Calculated properties

When Ag5Hg4P8Cl5 (C2/m) is calculated with r²SCAN, the smallest phosphorus–phosphorus separation d_min is 2.19 Å, the shortest Ag–P distance is 2.41 Å, the shortest Hg–P distance is 2.44 Å, the shortest Ag–Cl distance is 2.70 Å and the shortest Hg–Cl distance is 2.90 Å.

We ran r2SCAN+U on MgNiCo3O8 (R-3m) and found that its shortest Co–O distance is 1.87 Å, its shortest Ni–O distance is 2.03 Å and its shortest Mg–O distance is 2.09 Å.

When V2CrMn (P4/mmm) is calculated with r²SCAN, the shortest V–Cr distance is 2.54 Å and the shortest V–Mn distance is 2.55 Å.

When LiHf2N3 (Cmcm) is calculated with r²SCAN, the shortest Hf–N distance is 2.00 Å and the shortest Li–N distance is 2.12 Å.

We ran r²SCAN on LiMgP (Pnma) and found that its shortest Mg–P distance is 2.55 Å and its shortest Li–P distance is 2.60 Å.

We ran r²SCAN on Sr2GaZrS5 (Cmc21) and found that its shortest Ga–S distance is 2.22 Å, its shortest Zr–S distance is 2.48 Å and its shortest Sr–S distance is 2.98 Å.

We ran r²SCAN on VSnSb (Fmmm) and found that its smallest vanadium–vanadium separation d_min is 2.79 Å, its shortest V–Sb distance is 2.85 Å and its smallest tin–tin separation d_min is 2.90 Å.

We ran r²SCAN on Co2Ni5Ir (Immm) and found that its shortest Co–Ni distance is 2.34 Å and its smallest iridium–iridium separation d_min is 2.49 Å.

When C15H9NO4 (P-1) is calculated with r2SCAN+rVV10, the shortest C–H distance is 1.08 Å, the shortest C–O distance is 1.22 Å, the shortest O–N distance is 1.23 Å and the smallest carbon–carbon separation d_min is 1.35 Å.

When La4IrPtI2 (P2/m) is calculated with r2SCAN+rVV10, the shortest La–Ir distance is 2.83 Å, the shortest La–Pt distance is 2.91 Å and the shortest La–I distance is 3.51 Å.

We ran r2SCAN+rVV10 on Rb2MgPu2S6 (C2/m) and found that its shortest Mg–S distance is 2.65 Å, its shortest Pu–S distance is 2.69 Å and its shortest Rb–S distance is 3.31 Å.

We ran r2SCAN+U+rVV10 on CsDyMnCl6 (P312) and found that its shortest Mn–Cl distance is 2.55 Å, its shortest Dy–Cl distance is 2.63 Å and its shortest Cs–Cl distance is 3.43 Å.